DFT results

## TiNaKRbOF5 in Imm2, no. 44
DFT-r2SCAN results
remark: doubtful: the cell and its end members may not have kept one structure
enthalpy of mixing ΔH_mix from the I4mm end members K2NaTiOF5 and Rb2NaTiOF5: 1.851 meV atom⁻¹